r2SCAN+rVV10 with HSE06 band edges gives cubic Mg3NF3(100) on orthorhombic YF3(010) a valence band discontinuity ΔE_v (positive if higher in Mg3NF3) of 4.86 eV and a conduction band discontinuity ΔE_c (positive if higher in Mg3NF3) of 0.0244 eV.
r2SCAN+rVV10 with HSE06 band edges predicts that hexagonal MgTe(11-20) on tetragonal Si3Ge(110) [diamond structure (100)] has a valence band discontinuity ΔE_v (positive if higher in MgTe) of -0.791 eV and a conduction band discontinuity ΔE_c (positive if higher in MgTe) of 1.50 eV.
r2SCAN+rVV10 with HSE06 band edges gives cubic CaO(100) on rhombohedral YOF(0001) a valence band discontinuity ΔE_v (positive if higher in CaO) of 1.77 eV and a conduction band discontinuity ΔE_c (positive if higher in CaO) of 0.421 eV.
r2SCAN+rVV10 with HSE06 band edges gives orthorhombic AlGaN2(010) [wurtzite (10-10)] on tetragonal MnF2(100) a valence band discontinuity ΔE_v (positive if higher in AlGaN2) of -0.44 eV and a conduction band discontinuity ΔE_c (positive if higher in AlGaN2) of -0.87 eV.
r2SCAN+rVV10 with HSE06 band edges gives monoclinic As2Te3(100) on tetragonal BaHfN2(001) a valence band discontinuity ΔE_v (positive if higher in As2Te3) of -0.15 eV and a conduction band discontinuity ΔE_c (positive if higher in As2Te3) of -1.62 eV.
r2SCAN+rVV10 with HSE06 band edges predicts that cubic KHgF3(110) on hexagonal BN(0001) has a valence band discontinuity ΔE_v (positive if higher in KHgF3) of -0.70 eV and a conduction band discontinuity ΔE_c (positive if higher in KHgF3) of -4.05 eV.
r2SCAN+rVV10 with HSE06 band edges gives B3 AlSb(110) on B1 MgO(100) a valence band discontinuity ΔE_v (positive if higher in AlSb) of 3.47 eV and a conduction band discontinuity ΔE_c (positive if higher in AlSb) of -1.67 eV.
r2SCAN+rVV10 with HSE06 band edges gives monoclinic Ba2TiO4(10-1) on pyrochlore-type La2Zr2O7(110) a valence band discontinuity ΔE_v (positive if higher in Ba2TiO4) of -0.251 eV and a conduction band discontinuity ΔE_c (positive if higher in Ba2TiO4) of -0.0328 eV.
r2SCAN+rVV10 with HSE06 band edges gives cubic PbSe(100) on cubic Ge(100) a valence band discontinuity ΔE_v (positive if higher in PbSe) of -0.390 eV and a conduction band discontinuity ΔE_c (positive if higher in PbSe) of -0.750 eV.
r2SCAN+rVV10 with HSE06 band edges gives hexagonal AlN(11-20) on orthorhombic BaSiN2(010) a valence band discontinuity ΔE_v (positive if higher in AlN) of -2.60 eV and a conduction band discontinuity ΔE_c (positive if higher in AlN) of -1.09 eV.
r2SCAN+rVV10 with HSE06 band edges predicts that P21/c La2SiO5(100) on P42/nmc ZrO2(001) has a valence band discontinuity ΔE_v (positive if higher in La2SiO5) of 0.99 eV and a conduction band discontinuity ΔE_c (positive if higher in La2SiO5) of 1.54 eV.
r2SCAN+rVV10 with HSE06 band edges gives cubic Hg3S2Cl2(100) on tetragonal GeO2(100) a valence band discontinuity ΔE_v (positive if higher in Hg3S2Cl2) of 1.40 eV and a conduction band discontinuity ΔE_c (positive if higher in Hg3S2Cl2) of 0.73 eV.
r2SCAN+rVV10 with HSE06 band edges predicts that P-4m2 AlGaAs2(100) [zincblende (110)] on Ibam Na3AgO2(112) has a valence band discontinuity ΔE_v (positive if higher in AlGaAs2) of 0.258 eV and a conduction band discontinuity ΔE_c (positive if higher in AlGaAs2) of -0.287 eV.
r2SCAN+rVV10 with HSE06 band edges gives tetragonal BaHI(001) on tetragonal CuInS2(110) a valence band discontinuity ΔE_v (positive if higher in BaHI) of -0.904 eV and a conduction band discontinuity ΔE_c (positive if higher in BaHI) of 1.40 eV.
r2SCAN+rVV10 with HSE06 band edges predicts that P-3m1 SrMg2As2(0001) on R3m MoS2(0001) has a valence band discontinuity ΔE_v (positive if higher in SrMg2As2) of 1.03 eV and a conduction band discontinuity ΔE_c (positive if higher in SrMg2As2) of 1.47 eV.
r2SCAN+rVV10 with HSE06 band edges gives orthorhombic perovskite YScO3(001) on trigonal Ho2O2Se(01-11) (remark: 4f levels left out) a valence band discontinuity ΔE_v (positive if higher in YScO3) of -2.08 eV and a conduction band discontinuity ΔE_c (positive if higher in YScO3) of 1.26 eV.
r2SCAN+rVV10 with HSE06 band edges gives P-3m1 CaMg2Sb2(0001) on I-42d CuGaSe2(110) a valence band discontinuity ΔE_v (positive if higher in CaMg2Sb2) of 0.449 eV and a conduction band discontinuity ΔE_c (positive if higher in CaMg2Sb2) of 0.259 eV.
r2SCAN+rVV10 with HSE06 band edges predicts that cubic MgSe(100) on high-temperature BaSiO3(001) has a valence band discontinuity ΔE_v (positive if higher in MgSe) of 3.08 eV and a conduction band discontinuity ΔE_c (positive if higher in MgSe) of -0.839 eV.
r2SCAN+rVV10 with HSE06 band edges gives chalcopyrite MgGeP2(001) on chalcopyrite MgGeAs2(001), lattice match 4 (remark: not checked against measurements) a valence band discontinuity ΔE_v (positive if higher in MgGeP2) of -0.55 eV and a conduction band discontinuity ΔE_c (positive if higher in MgGeP2) of 0.03 eV.
r2SCAN+rVV10 with HSE06 band edges gives tetragonal CuGaSe2(110) on tetragonal Ga2AsP(112) [zincblende (110)], lattice match 2 (remark: not checked against measurements) a valence band discontinuity ΔE_v (positive if higher in CuGaSe2) of -0.15 eV and a conduction band discontinuity ΔE_c (positive if higher in CuGaSe2) of -0.54 eV.
r2SCAN+rVV10 with dielectric-dependent hybrid r2SCAN band edges gives tetragonal AgInS2(110) on tetragonal CdSiAs2(110), lattice match 3 (remark: this method missed its lab check) a valence band discontinuity ΔE_v (positive if higher in AgInS2) of -0.91 eV and a conduction band discontinuity ΔE_c (positive if higher in AgInS2) of -0.69 eV.
r2SCAN+rVV10 with HSE06 band edges gives P-3m1 MgBr2(0001) on P21/m HfSe3(001) a valence band discontinuity ΔE_v (positive if higher in MgBr2) of -2.20 eV and a conduction band discontinuity ΔE_c (positive if higher in MgBr2) of 2.43 eV.
r2SCAN+rVV10 with HSE06 band edges predicts that F-43m AlAs(110) on P63/mmc MoSe2(0001) has a valence band discontinuity ΔE_v (positive if higher in AlAs) of -0.41 eV and a conduction band discontinuity ΔE_c (positive if higher in AlAs) of 0.17 eV.
r2SCAN+rVV10 with HSE06 band edges predicts that orthorhombic SnS(100) on cubic AlAs(110) has a valence band discontinuity ΔE_v (positive if higher in SnS) of 0.0202 eV and a conduction band discontinuity ΔE_c (positive if higher in SnS) of -0.731 eV.
r2SCAN+rVV10 with HSE06 band edges predicts that I4/mmm Bi2O2Se(103) on Fm-3m PbS(110) has a valence band discontinuity ΔE_v (positive if higher in Bi2O2Se) of -0.984 eV and a conduction band discontinuity ΔE_c (positive if higher in Bi2O2Se) of -0.479 eV.
r2SCAN+rVV10 with HSE06 band edges predicts that trigonal Si3N4(10-10) on trigonal SrMg2As2(0001) has a valence band discontinuity ΔE_v (positive if higher in Si3N4) of -2.03 eV and a conduction band discontinuity ΔE_c (positive if higher in Si3N4) of 2.26 eV.
r2SCAN+rVV10 with HSE06 band edges gives orthorhombic RbO(011) on orthorhombic ZnSiN2(100), lattice match 2 a valence band discontinuity ΔE_v (positive if higher in RbO) of 2.40 eV and a conduction band discontinuity ΔE_c (positive if higher in RbO) of 1.02 eV.
r2SCAN+rVV10 with HSE06 band edges gives cubic Ge(100) on cubic GaSb(100) a valence band discontinuity ΔE_v (positive if higher in Ge) of 0.300 eV and a conduction band discontinuity ΔE_c (positive if higher in Ge) of 0.357 eV. Experiment gives the interface of Ge with GaSb a valence band offset of 0.21 eV (Ge's edge is the higher) and a conduction band offset of 0.2 eV (in size, (110) face, amorphous Ge on GaSb(110), staggered gaps, photoemission).
r2SCAN+rVV10 with HSE06 band edges gives Pnma CaH2(011) on Ia-3 La2O3(110) a valence band discontinuity ΔE_v (positive if higher in CaH2) of 0.995 eV and a conduction band discontinuity ΔE_c (positive if higher in CaH2) of 0.214 eV.
r2SCAN+rVV10 with HSE06 band edges predicts that hexagonal BN(0001) on tetragonal HgCdTe2(100) [zincblende (110)], lattice match 4 has a valence band discontinuity ΔE_v (positive if higher in BN) of -1.44 eV and a conduction band discontinuity ΔE_c (positive if higher in BN) of 3.65 eV.
r2SCAN+rVV10 with HSE06 band edges predicts that hexagonal CdSe(10-10) on orthorhombic Al2TiO5(011) has a valence band discontinuity ΔE_v (positive if higher in CdSe) of 1.96 eV and a conduction band discontinuity ΔE_c (positive if higher in CdSe) of -1.30 eV.
r2SCAN+rVV10 with HSE06 band edges predicts that F-43m AlAs(110) on C2/m MgV2O6(001) has a valence band discontinuity ΔE_v (positive if higher in AlAs) of 2.92 eV and a conduction band discontinuity ΔE_c (positive if higher in AlAs) of 0.916 eV.